Calculated properties

crystal, space group, method, vibrational entropy (50 K) [J/(mol K)], vibrational entropy (100 K) [J/(mol K)], vibrational entropy (200 K) [J/(mol K)], vibrational entropy (298 K) [J/(mol K)], vibrational entropy (600 K) [J/(mol K)], vibrational entropy (1000 K) [J/(mol K)], measured
VCrO3, "R-3, no. 148", r2SCAN+U, 1.5, 9.5, 39.5, 71.0, 144.0, 204.5, -
Ru3Ta, "P-6m2, no. 187", DFT-r2SCAN, 12.0, 42.8, 96.8, 133.2, 200.8, 251.6, -
BaLa2ZnO5, I4/mcm, DFT-r2SCAN, 22.5, 76.5, 175.5, 248.4, 393.3, 505.8, -
Ga2LiKCs4F12, "R-3m, no. 166", DFT-r2SCAN, 96, 238, 466, 632, 958, 1208, -
SrCaB5O9Cl·H2O, P1, DFT-r2SCAN, 20, 72, 178, 272, 508, 724, -
YCrTeO6, P-31c, r2SCAN+U, 7.2, 31.5, 91.8, 149.4, 279.9, 388.8, -
RuSiP3O11, R-3c, DFT-r2SCAN, 13, 51, 144, 227, 432, 614, -
poitevinite (CuSO4·H2O), -, DFT-r2SCAN, 9.9, 36.0, 89.1, 135.0, 242.1, 336.6, standard entropy = 150 J/(mol K) for CuSO4(H2O)
Na2HPO3·5H2O, "Pmn21, no. 31", r2SCAN+rVV10, 24, 86, 209, 308, 541, 750, -
MgIn4SnS8, R3m, DFT-r2SCAN, 60, 165, 343, 468, 703, 879, -
RbAu3S2, P-3m1, r2SCAN+rVV10, 75.6, 141.0, 225.0, 279.6, 381.0, 456.6, -
CuNd3SiS7, "P63, no. 173", DFT-r2SCAN, 34, 110, 250, 352, 548, 698, -
BeLa3SbS7, "P63, no. 173", DFT-r2SCAN, 46, 133, 282, 388, 587, 737, -
Re7U4Si6, "Im-3m, no. 229", DFT-r2SCAN, 46, 163, 369, 515, 796, 1010, -
Sc2SrBa2O6, "I4/mmm, no. 139", DFT-r2SCAN, 22, 79, 188, 274, 448, 584, -
K3SiTe3, "C2/m, no. 12", r2SCAN+rVV10, 63.0, 142.1, 244.3, 310.1, 429.1, 517.3, -